Simulation summary

| compound | symmetry | theory | calculated energy band gap [eV] |
|---|---|---|---|
| C8H12CuN6O6 | P-1, no. 2 | hybrid DFT (HSE06) | 3.2 |
| Hf2NbIn | Cmcm | DFT (LDA) | 0.0 |
| potassium permanganate | Pnma, no. 62 | hybrid DFT (HSE06) | 3.3 |
| LuTeH | P-6m2, no. 187 | r²SCAN+rVV10 | 1.8 |